When AlPtNb [P63/mmc] is calculated with DFT-r2SCAN, the volume of the conventional unit cell (Z = 2) is 94.74 Å³. When VTaC2 [P4/mmm] is calculated with WC, the volume of the conventional unit cell (Z = 1) is 40.37 Å³ and the volume per atom is 10.09 Å³.